DFT results

At the r2SCAN meta-GGA level, VRhZn (space group P4/nmm) shows a calculated band-gap energy of 0.00 eV.
According to r2SCAN+rVV10, C$_{12}$H$_{16}$Br$_{2}$MnN$_{8}$ (space group C2/c) has an average volume of manganese atoms by Bader partitioning of 11.0 Å³, an average volume of carbon atoms by Bader partitioning of 11.1 Å³, an average volume of nitrogen atoms by Bader partitioning of 13.1 Å³, an average volume of hydrogen atoms by Bader partitioning of 5.3 Å³ and an average volume of bromine atoms by Bader partitioning of 38.7 Å³.
According to r2SCAN meta-GGA, the (111) surface of Au1 Bi1 O1 Te1 (space group P4/nmm) (outermost layer a half layer of Au, subsurface Bi, from the bulk band edges) has an E$_{vac}$ − E$_{VBM}$ of 4.72 eV.
According to HSE06 hybrid DFT, FeAl3 (space group P42/mnm) has a calculated band-gap energy of 0.66 eV.
At the r2SCAN meta-GGA level, cotunnite-type CaH$_{2}$ (space group Pnma) (temperature: 600 K) shows a median heat-carrier MFP of 7.6 nm, a κ-weighted median phonon speed of 3.3 km/s and a median heat-carrier lifetime of 2.4 ps.
At the r2SCAN meta-GGA level, the strontium platinum oxide SrPtO$_{3}$ (space group Cmcm) (remark: without LO-TO splitting) shows a highest phonon wavenumber at q = 0 (without LO–TO splitting) of 635 cm-1.
At the r2SCAN+rVV10 level, the (101) surface of Al1 Be3 Cu3 Si1 Te8 (space group P$\bar{4}$) shows a surface energy of 0.64 J m-2.
At the r2SCAN meta-GGA level, V6RhSn (space group Pm-3) shows a Re ε$_{r}$ at 633 nm wavelength of -8.2 and an imaginary permittivity ε″ at 633 nm of 34.
At the PBEsol+SOC level, 312 MAX phase Ti$_{3}$SnC$_{2}$ shows a phonon energy at 50% accumulation of the 77 K electrical resistivity of 17 meV.
At the HSE06 hybrid DFT level, Eu(BF4)2 (space group C2/m) shows a calculated min. direct gap of 4.77 eV.
According to r2SCAN meta-GGA, Y4NS2 (space group R-3m) has a magnetic moment of 0.00 μB/atom.
According to r2SCAN meta-GGA, Ni3IrGa2 (space group P2/m) has an average volume of nickel atoms by Bader partitioning of 11.1 Å³, an average volume of iridium atoms by Bader partitioning of 16.6 Å³ and an average volume of gallium atoms by Bader partitioning of 11.4 Å³.